Calculated properties

Pb2Cs2STe2 [C2/m] was studied in TPSS, where its unit-cell volume equals 645.7 Å³, its number of formula units Z equals 2 and its volume per atom equals 46.12 Å³.
GaAl3Pd10Mg2 [Amm2] was studied in DFT (PBEsol), where its volume of the unit cell (32 atoms) equals 464.8 Å³.